| Crystal | Symmetry | System | Theory | Result |
|---|---|---|---|---|
| Gd2ZrO5 | Cmcm | at 600 K | DFT-r2SCAN | 3rd-order/2nd-order force ratio in percent for thermal displacements with classical statistics 20; four-phonon percentage of the total scattering rate of heat-carrying phonons 10; percentage contribution of tunneling to thermal conductivity 11 |
| tetragonal IrPdGa2 | P4/mmm | - | DFT-r2SCAN | wavelength at the reflectance minimum 700 nm; reflectance at the dip 47 % |
| orthorhombic GeIrO4 | Cmmm | - | DFT-r2SCAN | C11 484 GPa; C12 30.6 GPa; C13 256 GPa; C22 599 GPa; C23 115 GPa; C33 542 GPa |
| AgAlSiTe3Se | P1 | - | DFT-r2SCAN | relative permittivity ε_r (electronic contribution, averaged over directions) 7.871; long-wavelength refractive index n_∞ averaged over polarisation directions 2.806 |